Calculated properties

Compound; Symmetry; Theory; Interband ε2 (3 eV); Interband ε2 (5 eV)
Sn₃Pd₁₂Ca; P4/mmm; r2SCAN meta-GGA; 12; 6.0